Simulation summary

r2SCAN+rVV10 gives the (100) surface of KGa3Ge in I4mm a work function φ of 3.44 eV.